Computed values

compound; space group; method; result
monoclinic B3FH4Mg4O6; P2, No. 3; r2SCAN+rVV10; "lowest optical vibration at Γ 33 cm⁻¹; highest vibration at Γ, with the longitudinal shift 2469 cm⁻¹"
triclinic Gd7O26Ti8; P1, No. 1; r2SCAN+U; lowest optical vibration at Γ 31 cm⁻¹